DFT (PBEsol) gives In2PSb (P3m1) a volume of the unit cell of 119.3 Å³ and a number of formula units Z of 1.
r²SCAN+U gives Cs3VF5 (No. 193) a volume of the unit cell (18 atoms) of 381.2 Å³ and a volume per atom of 21.18 Å³.